Computed values

[r2SCAN+rVV10] sulphotsumoite (Bi3Te2S): unit cell volume = 388.2 Å³, number of atoms in the cell = 12
[DFT-r2SCAN] ZnRu2Ba2Sb4 (Cmcm, No. 63): unit cell volume = 931.3 Å³, number of formula units Z = 4, volume per atom = 25.87 Å³
[DFT-r2SCAN] Hf7Ga2O6 (C2/m): unit cell volume (Z = 2) = 423.6 Å³
[DFT-PBE] BeH5B (Cc, No. 9): unit cell volume = 245.8 Å³, number of atoms in the cell = 28
[PET-OMAD-S (machine-learned potential)] InGa2N3 (R3): unit cell volume (hexagonal axes, 36 atoms) = 457.3 Å³
[r2SCAN+D3(BJ)] W2S3Te (C2/m, No. 12): unit cell volume = 474.7 Å³, number of formula units Z = 4
[DFT-PBE] TlSe-type indium(II) telluride: unit cell volume = 535.9 Å³, number of atoms in the cell = 16, volume per atom = 33.49 Å³
[SCAN+rVV10] RhCoIr2Ba2B4 (C222, No. 21): unit cell volume = 333.5 Å³, number of atoms in the cell = 20
[DFT-r2SCAN] antiperovskite ZnCo3C (remark: doubtful): unit cell volume = 53.50 Å³, number of formula units Z = 1
[DFT-HSE06] NiHfSc (P4/nmm, No. 129): unit cell volume = 118.6 Å³, number of formula units Z = 2
[EAM (force field)] Pd2Au7 (P-31m): unit cell volume = 148.3 Å³, number of atoms in the cell = 9
[DFT-PBEsol] Sn2GeSi5 (Cmm2, No. 35): unit cell volume = 376.9 Å³, number of formula units Z = 2